Compound	Space group	System	measured	Functional	Remark	Result
trigonal CsTlUCl6	P-31c	-	-	r2SCAN+U	-	formation energy from the elements -1.97 eV/atom
monoclinic ZrTeS	C2/m	-	-	r2SCAN+rVV10	-	reflectance at a wavelength of 450 nm 29 %; reflectance at a wavelength of 550 nm 42 %; reflectance at a wavelength of 633 nm 46 %; reflectance at a wavelength of 650 nm 46 %
trigonal BaMo(PO4)2	P-3	-	-	r2SCAN+U shifted to the HSE06 gap	-	refractive index at 589 nm (E ⊥ c) 1.99; c-axis refractive index at 589 nm 1.92
orthorhombic RaMnF4	Cmc21	-	-	r2SCAN+U	-	electron band mass 0.48 m_0
rhombohedral CaAgSCl	R-3m	lattice fixed to that of CaAgSeCl	-	rVV10	-	min. optical phonon freq. at Γ (imag. as negative) 45.83 cm⁻¹
monoclinic Pd2PtTe6	C2/m	-	-	r2SCAN+rVV10	-	unscreened Drude ħω_p 3.43 eV; lowest bare plasma energy over all polarisations 2.96 eV; position of the lowest plasmon resonance 3.84 eV; transparency window width above the plasmon energy 0.00 eV; quasi-static Q_LSPR (−ε1/ε2) at 633 nm 0.00; solar absorptivity of the opaque material 45 %
monoclinic KMnP4O12	C2/m	-	-	r2SCAN+U and HSE06	-	highest polar LO phonon frequency 1330 cm⁻¹
hexagonal SrGaGe	P63/mmc	-	-	DFT-r2SCAN	-	bulk elastic modulus 51 GPa
monoclinic Zr2O(AsO4)2	C2/m	absolute temperature 600 K	-	DFT-r2SCAN	-	median phonon group velocity (heat-carrying modes, minimum-κ direction) 1.9 km s⁻¹; median heat-carrier lifetime in the least thermally conductive direction 3.0 ps
monoclinic Mg(VO)2(PO4)2	P21/c	absolute temperature 300 K	-	r2SCAN+U	-	grain-interior phonon thermal conductivity parallel to a at 100 nm grain size 5.0 W/m-K; κL ∥ b (within one 100 nm grain) 3.7 W/m-K; intragrain lattice thermal conductivity along c for a grain size of 100 nm 3.4 W/m-K
tetragonal HgIn2Se4	I-4	holes in the valence band	-	HSE06+SOC	-	300 K Seebeck coefficient when doped to 1e+18 carriers per cubic centimeter 423 μV K⁻¹; 300 K Seebeck coefficient when doped to 1e+19 carriers per cubic centimeter 246 μV K⁻¹; 300 K Seebeck coefficient when doped to 1e+20 carriers per cubic centimeter 131 μV K⁻¹; 300 K Seebeck coefficient when doped to 1e+21 carriers per cubic centimeter 52 μV K⁻¹
orthorhombic BiSbO3	Pnnm	-	-	r2SCAN+rVV10	without LO-TO splitting	highest phonon wavenumber at q = 0 (without LO–TO splitting) 825 cm⁻¹
Zr2Ru5InSi2	P4/mbm	-	-	DFT-r2SCAN	-	4d-projected local density of states at the Fermi level per eV per zirconium atom 0.28; 4d-projected local density of states at the Fermi level per eV per ruthenium atom 0.48; 5s-projected local density of states at the Fermi level per eV per indium atom 0.013; 5p-projected local density of states at the Fermi level per eV per indium atom 0.11; 3p-projected local density of states at the Fermi level per eV per silicon atom 0.11
tetragonal Sc5RuPd4	P4/mmm	-	-	DFT-r2SCAN	-	Sc–Ru nearest-neighbor distance 2.76 angstrom; Sc–Pd nearest-neighbor distance 2.83 angstrom
tetragonal La2Pt4Ga3Si	P-4m2	-	-	DFT-r2SCAN	-	interband ε2 at 3 eV 8.0; interband ε2 at 5 eV 8.4
hexagonal Co3Ru	P63/mmc	-	-	DFT-r2SCAN	-	3d-projected electron count per Co site in the occupied bands 7.7; Co 3d-band center vs. EF (occupied states) -2.55 eV; 4d-projected electron count per Ru site in the occupied bands 7.5; Ru 4d-band center vs. EF (occupied states) -2.76 eV
cubic Ti3CuC	Pm-3m	-	-	DFT-r2SCAN	-	Vzz(Ti) -12.5 ×10²¹ V/m²; Ti-site field-gradient asymmetry parameter 0.00; magnitude of e²qQ/h at the Ti site 74.5 MHz; highest Ti NQR frequency 16.0 MHz; Vzz(Cu) 0.00 ×10²¹ V/m²; Vzz(C) 0.00 ×10²¹ V/m²
cubic NiCd	Fd-3m	-	-	DFT-r2SCAN	metallic, and in good metals electrons carry most of the heat	B/G 2.52; longitudinal elastic wave velocity (vl) 4.18 km s⁻¹; transverse elastic wave velocity vt 2.13 km s⁻¹; mean sound velocity vm 2.38 km s⁻¹; ΘD 286 K; κL,min 0.76 W/m-K
(010) triclinic Cd(H2PO3)2·H2O surface	P-1	top layer H, then O, from the bulk band edges	-	DFT-HSE06	-	valence band maximum below the vacuum level 8.93 eV
monoclinic K2Y2NpS6	C2/m	-	-	r2SCAN+rVV10	-	V/N 27.8 Å³/atom
Pnma SnSe(100) on I-42d CuAlTe2(110)	-	-	-	r2SCAN+rVV10 with HSE06 band edges	-	valence band offset (film relative to the substrate) -0.14 eV; conduction band offset (film relative to the substrate) -1.27 eV
cubic Sc3Ga	Pm-3m	-	-	DFT (LDA)	-	formation energy from the elements -0.37 eV/atom
rhombohedral MgCrF6	R-3	-	-	r2SCAN+U	-	modulus of elasticity in shear 36.1 GPa; Young's modulus 76.0 GPa; Poisson's ratio 0.05; volumetric mass density 3.29 g/cm³; bulk modulus of elasticity 23.6 GPa; A^U 2.8
YRhSn	P-62m	(0001) surface, ending in Y3Rh over Rh2Sn3	-	DFT-r2SCAN	-	work function 3.06 eV
tetragonal La2MgIn	P4/mmm	-	-	DFT-r2SCAN	-	bulk elastic modulus 42 GPa
monoclinic Ba2TiS4	P21/m	Nb-on-Ti substitution (Nb_Ti), growth conditions most conducive to defect formation	-	r2SCAN+rVV10 with HSE06 band edges	further charges may be stable	defect formation energy ΔHD,q (q = +1, EF = EV) -1.31 eV; defect formation energy ΔHD,q (q = 0, EF = EV) 1.15 eV
monoclinic Na2In2Te3Se	C2	-	-	r2SCAN+rVV10	-	mean atoms-in-molecules (AIM) charge on Na 0.85 e; mean atoms-in-molecules (AIM) charge on In 0.94 e; mean atoms-in-molecules (AIM) charge on Te -0.85 e; mean atoms-in-molecules (AIM) charge on Se -1.02 e
n = 2 Ruddlesden–Popper Sr3Ti2O7	-	-	-	r2SCAN shifted to the HSE06 gap	-	refractive index at 589 nm (E ⊥ c) 2.18; c-axis refractive index at 589 nm 2.21
cubic Zn2Ge3O8	P4332	-	-	DFT-r2SCAN	-	Ge–O nearest-neighbor distance 1.82 angstrom; Zn–O nearest-neighbor distance 1.94 angstrom
(110) NaCl-type YS surface	-	top layer YS, then YS	-	DFT-r2SCAN	-	work function 2.68 eV
rhombohedral Ni3In2Te2	R-3m	-	-	DFT-HSE06	doubtful: it includes the strain energy of another functional's geometry	formation energy from the elements -0.23 eV/atom
olivine Mn2GeS4	-	-	density = 3.59 g/cm³ (orthorhombic, calculated from X-ray cell)	DFT-r2SCAN	-	ΔE_hull 0.0 meV/atom; crystal binding energy relative to isolated atoms 3.98 eV/atom; volumetric mass density 3.64 g/cm³